| Compound | Symmetry | Theory | Average plasma frequency (r2SCAN) [eV] |
|---|---|---|---|
| In<sub>3</sub>Te<sub>4</sub> | No. 166 | r2SCAN, from the Fermi surface | 3.22 |